First-principles data

formula; space group; theory; remark; magnetic moment [μB per formula unit]
FeTlO3; R-3; DFT-PBEsol; doubtful: it relaxed to a cell whose proportions differ from the given one's by over 8%; 0.00
CsTaTe3; C2221; DFT-r2SCAN; -; 0.00